DFT results

We ran DFT (PBEsol) on Ag6Pb6Au2BiSb (Amm2) and found that its unit cell volume is 761.0 Å³ and its number of formula units Z is 2.
When Lu8Te (P-62m) is calculated with DFT (PBE), the unit cell volume is 258.5 Å³ and the number of formula units Z is 1.
We ran r2SCAN meta-GGA on Zn2Pt3O8 (No. 160) and found that its unit cell volume (hexagonal axes, Z = 3) is 483.6 Å³.
We ran DFT (PBEsol) on NaSbO3 (Pm-3m) and found that its unit cell volume (Z = 1) is 60.66 Å³.
When NbPd (No. 123) is calculated with SCAN+rVV10, the unit cell volume is 31.63 Å³, the number of atoms in the cell is 2 and the volume per atom is 15.82 Å³.
When MgTe (No. 160) is calculated with r2SCAN-L, the unit cell volume (hexagonal axes) is 598.9 Å³ and the number of formula units Z is 9.
When Ti3VAl2 (P-3m1) is calculated with r2SCAN meta-GGA, the unit cell volume is 96.00 Å³ and the number of formula units Z is 1.
When Sr6FeNi3O12 (No. 155) is calculated with PBE+U, the unit cell volume (hexagonal axes) is 875.2 Å³ and the number of atoms in the cell is 66.
When TiTa2VS8 (P2/m) is calculated with rVV10, the unit cell volume (Z = 1) is 234.5 Å³.
We ran r2SCAN meta-GGA on Sr6Mg23Bi (No. 225) and found that its unit cell volume (Z = 4) is 3407 Å³.
We ran PET-OMAD-S (machine-learned potential) on HLuO2 (No. 31) and found that its unit cell volume is 86.82 Å³ and its number of formula units Z is 2.
We ran HSE06 hybrid DFT on K2MgSnTe4 (No. 121) and found that its unit cell volume (16 atoms) is 560.2 Å³.
When Be2Ge2As3P (No. 5) is calculated with r2SCAN meta-GGA, the unit cell volume is 306.6 Å³ and the number of formula units Z is 2.
When MgRu2ZnGa2Ge2 (Pmn21) is calculated with r2SCAN meta-GGA, the unit cell volume is 280.2 Å³ and the number of atoms in the cell is 16.
When RuAsN (No. 31) is calculated with PET-OMat-S (machine-learned potential), the unit cell volume is 76.54 Å³, the number of formula units Z is 2 and the volume per atom is 12.76 Å³.
When BaZn2Ni (No. 166) is calculated with DFT-LDA, the unit cell volume (hexagonal axes) is 250.7 Å³ and the number of atoms in the cell is 12.